First-principles data

| Crystal | Symmetry | Method | Result |
|---|---|---|---|
| hexagonal lanthanum platinum boride (LaPt2B) | P6222 | r²SCAN | stiffness matrix element C11 197 GPa; stiffness matrix element C12 121 GPa; stiffness matrix element C13 111 GPa; stiffness matrix element C33 159 GPa; stiffness matrix element C44 33.8 GPa |
| monoclinic La-Cu-Sn compound La8CuSn2 | C2/m | r²SCAN | stiffness matrix element C44 21.8 GPa; stiffness matrix element C55 11.6 GPa; stiffness matrix element C66 18.9 GPa; stiffness matrix element C15 -7.4 GPa; stiffness matrix element C25 4.9 GPa; stiffness matrix element C35 -6.5 GPa |
| La2W2O9 | P-1 | r²SCAN | stiffness matrix element C44 30.8 GPa; stiffness matrix element C55 44.1 GPa; stiffness matrix element C66 47.0 GPa; stiffness matrix element C14 4.1 GPa; stiffness matrix element C15 -0.4 GPa; stiffness matrix element C16 -11.5 GPa |
| orthorhombic Hg2CdSeS2 | Cmc21 | r²SCAN+rVV10 | stiffness matrix element C11 77.3 GPa; stiffness matrix element C12 51.6 GPa; stiffness matrix element C13 45.3 GPa; stiffness matrix element C22 76.7 GPa; stiffness matrix element C23 45.8 GPa; stiffness matrix element C33 89.6 GPa |
| orthorhombic strontium gold tin selenide (SrAu2SnSe4) | I222 | r²SCAN+rVV10 and r²SCAN | stiffness matrix element C11 69.3 GPa; stiffness matrix element C12 17.1 GPa; stiffness matrix element C13 31.0 GPa; stiffness matrix element C22 47.4 GPa; stiffness matrix element C23 21.9 GPa; stiffness matrix element C33 32.7 GPa |
| AgCrOF4 | P-1 | r²SCAN+U | stiffness matrix element C11 287 GPa; stiffness matrix element C12 34.0 GPa; stiffness matrix element C13 33.6 GPa; stiffness matrix element C22 57.1 GPa; stiffness matrix element C23 41.6 GPa; stiffness matrix element C33 72.0 GPa |
| triclinic C5H6AgClN2O4 | P-1 | r²SCAN+rVV10 | stiffness matrix element C24 -0.7 GPa; stiffness matrix element C25 -3.0 GPa; stiffness matrix element C26 -6.7 GPa; stiffness matrix element C34 -0.6 GPa; stiffness matrix element C35 -8.0 GPa; stiffness matrix element C36 -1.1 GPa |
| monoclinic Pd-Ag-Zn compound PdAgZn4 | C2/m | r²SCAN | stiffness matrix element C46 -0.2 GPa |